First-principles data

hybrid DFT (HSE06) predicts that ScMnKTe<sub>3</sub> (Cmcm, #63) has a calculated electronic band gap of 1.85 eV.
r2SCANh, of the electrons alone, at long wavelengths gives MgBa<sub>3</sub>Sb<sub>2</sub>O<sub>9</sub> (P6<sub>3</sub>/mmc, #194) an optical birefringence of 0.027 and a refractive index of 1.887.